compound  space group  method  result
Mg14ZnAl  Amm2  PET-OMat-S (machine-learned potential)  conventional cell volume 695.9 Å³; number of atoms in the cell 32
monoclinic Al2Ga2S2Se3  Cm, monoclinic  MACE-MPA-0 (machine-learned potential)  conventional cell volume (Z = 2) 385.6 Å³
trigonal zirconium tantalum gallium carbide (Zr3TaGa2C2)  P-3m1, trigonal  DFT-r2SCAN  conventional cell volume 259.1 Å³; number of atoms in the cell 16
stannite CdCu2SiTe4  -  DFT-r2SCAN  conventional cell volume (Z = 2) 448.2 Å³
cubic Sc-Ta-Ru compound ScTaRu2  Fm-3m, cubic  DFT-PBEsol  conventional cell volume 248.6 Å³; number of formula units Z 4; volume per atom 15.54 Å³
rhombohedral Mg4SSe4Sn  R3m, rhombohedral  DFT-PBEsol  conventional cell volume (hexagonal axes, 30 atoms) 630.4 Å³; volume per atom 21.01 Å³
tetragonal CHf4P  I4_1md, tetragonal  MS0  conventional cell volume (Z = 4) 442.3 Å³
cubic SrZrO3  Pm-3m  rigid-ion Morse (force field)  conventional cell volume 71.92 Å³; number of formula units Z 1